DFT results

## cubic potassium hexafluorochromate(IV) (No. 225)
MACE-MPA-0 (machine-learned potential) results
unit-cell volume: 632.1 Å³
number of formula units Z: 4
volume per atom: 17.56 Å³

## Al₄Zn₃Ba (No. 123)
PBEsol results
unit cell volume: 157.9 Å³
number of formula units Z: 1

## InSc2Al3N6 (Amm2)
PBEsol results
volume of the conventional unit cell (24 atoms): 243.4 Å³

## cubic zinc sulfide
RPBE results
cell volume: 167.4 Å³
number of atoms in the cell: 8
volume per atom: 20.93 Å³

## CrAs₂ (chromium diarsenide) (No. 194)
HSE12s results
volume of the unit cell: 98.35 Å³
number of formula units Z: 2

## VNi₂O₄F (No. 15)
r2SCAN+U results
conventional cell volume (Z = 8): 748.8 Å³

## U₂N₂Te (No. 139)
SevenNet-l3i5 (machine-learned potential) results
cell volume (10 atoms): 189.5 Å³

## ZrHf₃N₄ (No. 194)
r2SCAN results
unit cell volume: 187.7 Å³
number of formula units Z: 2

## Pt₂RhMo₃ (No. 123)
PET-OMat-S (machine-learned potential) results
volume of the unit cell (Z = 1): 90.94 Å³

## CaC2 (P42/mnm)
PBEsol results
unit cell volume: 101.0 Å³
number of atoms in the cell: 6

## ZrIrCuAl (P42/mmc)
PET-OMat-S (machine-learned potential) results
conventional cell volume (Z = 2): 126.9 Å³

## HgF₂ (mercuric fluoride) (No. 225)
r2SCAN results
cell volume: 170.6 Å³
number of atoms in the cell: 12